Simulation summary

rVV10 predicts that 2H graphite (carbon) has a cell volume V (4 atoms) of 35.63 Å³ and a volume per atom of 8.908 Å³.

BEEF-vdW predicts that hexagonal BaZn₂Si (P6₃/mmc) has a cell volume V (Z = 2) of 194.4 Å³ and a volume per atom of 24.30 Å³.

EAM (force field) gives trigonal NiCuAl (P3m1) (remark: doubtful: it relaxed to a cell whose proportions differ from the given one's by over 8%) a cell volume V of 39.30 Å³ and a number of formula units Z of 1.

SOGGA predicts that tetragonal ZnSc₂Zr (P4/mmm) has a cell volume V (Z = 1) of 81.21 Å³.

r2SCAN meta-GGA gives monoclinic Ca₂Ga(CN₂)₂N (P2₁/m) a cell volume V of 554.4 Å³ and a number of atoms in the cell of 40.

r2SCAN+rVV10 gives half-Heusler LiCdSb a cell volume V (Z = 4) of 293.9 Å³.

optB86b-vdW gives orthorhombic CsGdZnTe₃ (Cmcm) a cell volume V of 856.8 Å³ and a number of formula units Z of 4.

r2SCAN+D3(BJ) predicts that CdHg3O4 (Pm) has a cell volume V of 122.4 Å³, a number of formula units Z of 1 and a volume per atom of 15.30 Å³.

PET-OMAD-S (machine-learned potential) predicts that trigonal In₄Al₂P₃Sb₃ (P3m1) has a cell volume V of 336.0 Å³ and a number of formula units Z of 1.

DFT (PBE) predicts that trigonal V₆PN₂ (P312) has a cell volume V of 107.5 Å³ and a number of atoms in the cell of 9.

r2SCAN+rVV10 predicts that monoclinic Cu₂MgSiTe₃S (Cm) has a cell volume V of 397.6 Å³ and a number of atoms in the cell of 16.

r2SCAN+rVV10 gives trigonal indium oxide (P3̄m1) a cell volume V (5 atoms) of 61.00 Å³ and a volume per atom of 12.20 Å³.

r2SCAN meta-GGA gives K3DyF6 (P3m1) a cell volume V of 208.0 Å³ and a number of atoms in the cell of 10.

DFT (PBEsol) gives orthorhombic VCoNi₂Si₅ (Imm2) a cell volume V of 232.2 Å³ and a number of atoms in the cell of 18.

r2SCAN meta-GGA predicts that rhombohedral Sr₂RuGa (R3m) has a cell volume V (hexagonal axes) of 395.5 Å³ and a number of formula units Z of 3.

DFT (PBEsol) predicts that Cu2TlInSe4 (I-4) has a cell volume V of 394.4 Å³ and a number of formula units Z of 2.